First-principles data

Formula & Space group & Case & Theory & Result \\
\hline
Ba2B10O17 & P-1, triclinic & CB electrons & HSE06 with spin–orbit coupling & peak relaxation-time-normalized power factor at 300 K 2.2 ×10¹⁰ W/(m K² s) \\
Pr2ScRhO6 & P21/c, monoclinic & - & DFT-r2SCAN & formation energy -3.05 eV atom⁻¹ \\
SrAgPd2Ga & I-4m2, tetragonal & - & DFT-HSE06 & average volume per atom 21.3 Å³/atom \\
SrAl4Sb2O12 & I4/m, tetragonal & - & DFT-r2SCAN & vibrational Helmholtz energy A_vib at 50 K 82 meV per atom; vibrational Helmholtz energy A_vib at 100 K 81 meV per atom; vibrational Helmholtz energy A_vib at 200 K 75 meV per atom; vibrational Helmholtz energy A_vib at 298 K 64 meV per atom; vibrational Helmholtz energy A_vib at 600 K -5 meV per atom; vibrational Helmholtz energy A_vib at 1000 K -150 meV per atom \\